Simulation summary

According to LDA, L12 FePt3 [Pm-3m] (remark: not the ground state) has a lowest ω_opt(Γ) (< 0 if imaginary) of 112.6 cm^-1. According to HSE06, K2V2Br5Cl [Amm2, #38] (remark: not the ground state) has a lowest ω_opt(Γ) (< 0 if imaginary) of -34.02 cm^-1.